compound & space group & system & method & remark & result \\
\hline
Co$_{5}$Si$_{6}$ & Immm, orthorhombic & - & TM & - & net spin moment 0.27 Bohr magnetons per atom \\
RhPtSb$_{2}$ & P-3m1, trigonal & - & PBEsol with spin–orbit coupling & - & superconducting gap parameter Δ 0.33 meV; spread in the pairing gap Δ 52 %; London penetration length 43 nm; coherence length in the superconducting state 290 nm; γ (with electron-phonon mass enhancement) 7.1 mJ/(K² mol of formula units); D(E$_{F}$) including both spins 0.46 per eV per atom \\
NaScGe2O6 & C2/c & (001) slab, 8.0 Å thick & BEEF-vdW & - & surface ionization potential (IP) 6.04 eV \\
Be4ZnS5 & R3m & - & r2SCAN & - & lowest zone-center optical phonon frequency (negative if imaginary) 74.30 cm^-1; relative permittivity ε$_{r}$ (electronic contribution, averaged over directions) 5.044; long-wavelength index of refraction (isotropic average) 2.246; n$_{e}$ − n$_{o}$ 0.017 \\
P63mc BeO(0001)A on R-3m NaRhO2(0001) & - & - & r2SCAN+rVV10 with HSE06 band edges & - & VBO (film − the substrate) -3.49 eV; CBO (film − the substrate) 2.86 eV \\
BiInMoO$_{6}$ & P-31c, trigonal & - & r2SCAN & - & E_above_hull 134 meV/atom; E$_{coh}$ 4.78 eV/atom; density ρ 7.02 g/cm3; formation energy E$_{f}$ calculated with spin–orbit coupling (SOC) -1.677 eV/atom \\
MnCr$_{2}$IrO$_{8}$ & Cmmm, orthorhombic & - & r2SCAN+U & - & E$_{f}$ -1.77 eV/atom \\
interface of Zn$_{0.1875}$Cd$_{0.3125}$Mg$_{0.5}$S with germanium on a (110) Ge substrate & - & - & HSE06 with spin–orbit coupling & this method failed a lab check: barrier for electrons & CBO (second layer − the first layer) -0.031 eV \\